Formula	Space group	System	Method	Remark	Result	lab value
skutterudite CoAs$_3$	-	-	DFT-r2SCAN	-	hydrostatic pressure coefficient of the energy gap 25.8 meV/GPa; calculated hydrostatic deformation potential of the gap (dE_g/dlnV) -3.19 eV; calculated rate of change of the minimum vertical gap with the natural logarithm of volume -3.19 eV; bulk modulus −V(∂P/∂V) 124 GPa	bulk modulus = 101 GPa (skutterudite)
CuBF4	P21/c	-	r2SCAN shifted to the HSE06 gap	-	E$_{onset}$ (direct absorption, α = 1/μm) 3.49 eV; calculated absorption onset relative to the band gap 0.11 eV; E$_{onset}$ (direct absorption, α = 10/μm) 3.96 eV; linear absorption coefficient (direct transitions, 589 nm) 0.00 per μm; theoretical maximum power conversion efficiency of a 0.5 μm thick solar cell from direct absorption 1.2 %	-
V$_6$CoSi$_7$	P4/mmm	-	DFT-PBEsol	doubtful: the cell is unstable against strain in DFT	single-crystal elastic constant C11 365.7 GPa; single-crystal elastic constant C12 50.00 GPa; single-crystal elastic constant C13 162.3 GPa; single-crystal elastic constant C33 299.1 GPa; single-crystal elastic constant C44 86.23 GPa	-
Mn6Ge2B	P-62m	dilute Al solute	DFT-r2SCAN	it replaces Ge	E$_{sol}$ at the solubility limit 0.49 eV; solute-induced volume change 1.9 Å³ per solute atom; magnetic moment m of the solute -0.2 Bohr magnetons	-